Calculated properties

K2Co(NO2)2Cl2 (P-1); DFT-HSE06; calculated direct gap E_g^dir 3.59 eV
Sr3AlHO4 (I4/mcm); DFT-HSE06; calculated direct gap E_g^dir 6.06 eV